Compound & Space group & Method & Result \\
\hline
Ac3 Rb3 Te8 U1 & R-3m & r2SCAN+rVV10 & local magnetic moment on U 2.16 μ_B \\
Ag2 Al1 Mn1 S4 & I-4 & r2SCAN & local magnetic moment on Mn 3.90 μ_B; local magnetic moment on S -0.05 μ_B \\
PuO$_{2}$(O$_{2}$)·4H$_{2}$O & C2/c, No. 15 & r2SCAN+rVV10 & local magnetic moment on Pu 1.67 μ_B \\
UCoSn & P$\bar{6}$2m, No. 189 & r2SCAN & local magnetic moment on U 2.22 μ_B; local magnetic moment on Sn -0.04 μ_B \\
HfZrPtCu & Amm2 & r2SCAN & local magnetic moment on Zr 0.11 μ_B \\
WO$_{2}$ & Fm$\bar{3}$m, No. 225 & r2SCAN+U & local magnetic moment on W 1.14 μ_B \\
CsCeSnSe$_{3}$ & P2$_{1}$/m, No. 11 & r2SCAN+rVV10 & local magnetic moment on Ce 1.01 μ_B \\
Mn3Pd12Pt & P4/mmm & r2SCAN & local magnetic moment on Pt 0.26 μ_B \\